First-principles data

Crystal; Symmetry; System; Theory; Remark; Substitution energy [eV]
Hf4S4Se3Te; P3m1, #156; As substituting for S (site 1 of 4), 1-in-12 replacement; r2SCAN+D3(BJ); -; 2.68
Hf3Ti7Ga3Sb3; P-62m; As substituting for Sb, 1 in 6; MACE-MPA-0 (machine-learned potential); -; -0.97
IrGe4; P3_121, #152; Ag substituting for Ir, 1-in-6 replacement; HSE06; -; 3.09
1T-platinum ditelluride; -; Fe substituting for Pt, 1-in-9 replacement; r2SCAN; -; 1.28
Pd2TlSe3; P-3m1, #164; Cd substituting for Tl, 1-in-6 replacement; r2SCAN; -; 0.33
CuZnAs; F-43m; Ga substituting for Zn, 1 in 8; r2SCAN; -; 0.23
Rb2ThPbS4; P2/m, #10; Sn substituting for Pb, 1-in-4 replacement; PBEsol; -; 0.26
Ti3Mo3Ru7; R3m, #160; W substituting for Mo (next to 4 Mo and 12 Ru), 1-in-12 replacement; LDA; doubtful: it includes the strain energy of another functional's geometry; 0.15
SnGe3Se3Te; R3m, #160; Ga substituting for Sn, 1-in-4 replacement; optB88-vdW; doubtful: it includes the strain energy of another functional's geometry; 0.17
beta-SrSi2; I41/amd; Zr substituting for Sr, 1 in 10; r2SCAN+SOC; -; 0.83
Cd3ZnSe3Te; Pm, #6; Au substituting for Zn, 1-in-4 replacement; HSE06; -; 2.45
LaTi2O6; I-42m, #121; Sr substituting for La, 1-in-4 replacement; PET-MAD-S 1.6 (machine-learned potential); -; 3.74
BaAg2SiSe2Te2; C2, #5; As substituting for Se, 1-in-8 replacement; HSE06; doubtful: it includes the strain energy of another functional's geometry; 1.63
Pt2Al3; P-3m1, #164; Pb substituting for Pt, 1-in-18 replacement; PBEsol; doubtful; 4.48
ilmenite-type magnesium metasilicate; -; Te substituting for Si, 1-in-8 replacement; HSE06; doubtful: it includes the strain energy of another functional's geometry; 8.71
kyanite (Al2SiO5); -; Cu substituting for Si (site 2 of 2), 1-in-8 replacement; HSE06; -; 10.98